Simulation summary

According to DFT (r2SCAN), InGa2AlO6 in Cm has a unit cell volume of 221.2 Å³ and a number of atoms in the cell of 20. According to PET-OMat-S (machine-learned potential), Hf$_{3}$ZnO in Cmcm has a unit cell volume of 326.4 Å³ and a number of formula units Z of 4. At the DFT (r2SCAN) level, AcGaO$_{3}$ in Pm-3m shows a unit cell volume (5 atoms) of 61.50 Å³ and a volume per atom of 12.30 Å³. At the DFT (PBEsol) level, LiIn in Pm-3m shows a unit-cell volume of 37.24 Å³, a number of formula units Z of 1 and a volume per atom of 18.62 Å³. At the vdW-DF2 level, vanadyl arsenate (VAsO$_{5}$) in P-1 shows a unit cell volume (Z = 2) of 220.5 Å³. According to PET-MAD-S 1.6 (machine-learned potential), CdPbN$_{2}$ in I-42d has a volume of the conventional unit cell (16 atoms) of 273.5 Å³. At the PET-OMat-S (machine-learned potential) level, NiCuIn in P3m1 shows a volume of the unit cell of 46.41 Å³ and a number of atoms in the cell of 3. At the DFT-LDA level, RhAl$_{2}$ in Cmcm shows a conventional cell volume of 164.0 Å³ and a number of formula units Z of 4. According to DFT (PBEsol), Ca$_{3}$MgCu$_{2}$ in P4/mmm has a cell volume V of 145.2 Å³ and a number of formula units Z of 1. According to DFT (PBEsol), Pd2In2Sn in P-3m1 has a cell volume (Z = 1) of 99.58 Å³. According to GFN1-xTB (tight binding), zinc-blende aluminium phosphide in F-43m has a volume of the conventional unit cell (8 atoms) of 172.0 Å³ and a volume per atom of 21.49 Å³. At the PET-OMAD-S (machine-learned potential) level, IrGaAl$_{4}$ in I4$_{1}$/amd shows a cell volume of 418.9 Å³ and a number of atoms in the cell of 24. At the DFT (r2SCAN) level, lanthanum indate (LaInO$_{3}$) in P6$_{3}$/mmc shows a conventional cell volume of 157.1 Å³ and a number of atoms in the cell of 10. According to DFT (r2SCAN), YPt$_{2}$GaGe in P4/nmm has a volume of the conventional unit cell (10 atoms) of 183.4 Å³. At the hybrid DFT (HSE06) level, K$_{2}$TeI$_{3}$Br in Fmm2 shows a cell volume (Z = 4) of 1238 Å³. According to DFT (PBEsol), HfTaSi$_{2}$ in P4/mmm has a unit cell volume (4 atoms) of 63.58 Å³. According to hybrid DFT (HSE06), magnesium silicide (Mg$_{2}$Si) in Fm-3m has a cell volume (12 atoms) of 254.5 Å³. According to DFT (PBEsol), Ti$_{2}$VTe$_{4}$ in P-1 has a cell volume V (Z = 1) of 158.5 Å³. According to vdW-DF-cx, zirconium(IV) sulfide (ZrS$_{2}$) in R-3m has a unit cell volume (hexagonal axes) of 204.9 Å³ and a number of atoms in the cell of 9. According to DFT (r2SCAN), Al$_{2}$GeO$_{5}$ in Cmcm has a unit cell volume (32 atoms) of 315.2 Å³. According to WC, ScInAlN$_{3}$ in P3m1 has a unit cell volume of 64.35 Å³ and a number of formula units Z of 1. At the hybrid DFT (HSE06) level, LuAcO$_{3}$ in I4/mcm shows a cell volume V of 304.0 Å³ and a number of atoms in the cell of 20. According to PBE+U, La$_{4}$CuCoO$_{8}$ in Cmmm has a volume of the conventional unit cell (Z = 2) of 411.0 Å³. At the PET-OMat-S (machine-learned potential) level, BaSrZn$_{2}$Si$_{2}$ in P-3m1 shows a unit cell volume of 154.8 Å³ and a number of formula units Z of 1. At the optB86b-vdW level, NbW$_{2}$HSe$_{6}$ in Cm shows a unit-cell volume of 383.4 Å³ and a number of formula units Z of 2. According to DFT (PBEsol), TiV$_{2}$C$_{2}$N in C2 (remark: doubtful: it relaxed to a cell whose proportions differ from the given one's by over 8%) has a unit cell volume (Z = 2) of 107.5 Å³. According to DFT (PBEsol), Ge$_{5}$Si in P3m1 has a unit cell volume of 134.6 Å³ and a number of atoms in the cell of 6. At the PET-MAD-S 1.6 (machine-learned potential) level, Ga2AlAs2P in Imm2 shows a unit cell volume (12 atoms) of 263.9 Å³. According to DFT (r2SCAN), K2Na2PbO4 in C2/m has a volume of the unit cell of 304.3 Å³ and a number of atoms in the cell of 18. According to DFT (PBEsol), CaF2-type cobalt disilicide has a volume of the conventional unit cell of 150.0 Å³, a number of formula units Z of 4 and a volume per atom of 12.50 Å³. At the DFT (r2SCAN) level, Sr$_{2}$In$_{2}$O$_{5}$ in C2/m shows a volume of the conventional unit cell (18 atoms) of 266.5 Å³. At the DFT (r2SCAN) level, Ag$_{2}$BiAsSnS$_{6}$ in P312 shows a conventional cell volume (11 atoms) of 241.9 Å³.